DFT results

1. SnGe₃Se₄ (Pm, #6), -2.4% axial strain in the [010] direction: rev-vdW-DF2 maximum distance from Ge to its first-shell neighbors 2.624 Å, mean transverse strain ε_trans 1.057 %